Calculated properties

At the HSE level, ZrP2S8(101) (space group P-4n2) (half a plane of S termination above P, from the bulk band edges) shows a surface electron affinity (EA) of 4.4 eV.

According to r²SCAN+rVV10 shifted to the HSE06 gap, FrLiSe (space group P4/nmm) has an ordinary-ray index of refraction at a wavelength of 589 nm of 2.26 and a refractive index at 589 nm for light polarized along c of 2.24.

At the r²SCAN+rVV10 level, NaCl-type TbAs(100)/tetragonal SmSF(001) shows a smallest cross-interface atomic separation of 3.09 Å and an interface dipole barrier of -0.95 eV.

At the r²SCAN level, the (11-20) surface of ZnInGaO4 (space group R3m) (ending in ZnInGaO4 over ZnInGaO4) shows a surface energy per unit area of 1.2 J m-2.

At the PET-MAD-S 1.6 (machine-learned potential) level, ordered Al0.5Ga0.5N (space group P3m1) (superlattice with 2/2 periodicity) shows an average volume per atom of 11 A^3/atom.

At the r²SCAN+rVV10 level, Fm-3m PbF2(110) on Pn-3m Cu2O(110) shows a smallest cross-interface atomic separation of 1.85 Å and an interface dipole barrier of -0.332 eV.

At the r²SCAN level, Zr2IrGa3 (space group Cm) shows a 44 component of the elastic stiffness tensor in Voigt notation of 68.6 GPa, a 55 component of the elastic stiffness tensor in Voigt notation of 59.5 GPa, a 66 component of the elastic stiffness tensor in Voigt notation of 66.0 GPa, a 15 component of the elastic stiffness tensor in Voigt notation of 3.3 GPa, a 25 component of the elastic stiffness tensor in Voigt notation of 15.7 GPa and a 35 component of the elastic stiffness tensor in Voigt notation of 13.3 GPa.

According to r²SCAN+U+rVV10, VO(OH)2 (space group C2/c) has a m_e* of 1.30 m0.

At the GGA-PBEsol level, KLaSi2O6 (space group Fm-3m) shows a Hill shear modulus of 152.2 GPa, an aggregate Young's modulus Y (VRH) of 373.8 GPa, a VRH Poisson's ratio of 0.228, a longitudinal sound speed in the polycrystalline material of 8.757 km/s and a shear sound speed (polycrystalline) of 5.200 km/s.

According to r²SCAN+rVV10, Ag2ZnSnTe2S2(001) (space group Fmm2) (half a plane of Ag termination above 2 S and, on the other side, half a plane of Ag termination above 2 Te) has a mean surface energy γ of 0.48 J m-2 and a mean direction-averaged surface stress (tensile positive) of -0.4 N/m.

According to GGA-PBEsol, ordered Hf1.5Ti0.5CS (space group P-3m1) (P-3m1 configuration, 5% heteroatomic pairs) has an enthalpy of formation of -1.4 eV atom⁻¹.

According to r²SCAN+rVV10, Sb2CNH3F14 (space group P21/m) has an electron effective mass at 8° from [10−1] of 1.0 m0, an effective mass of electrons along the crystallographic b axis of 1.1 m0 and an electron effective mass at 21° from [101] of 1.4 m0.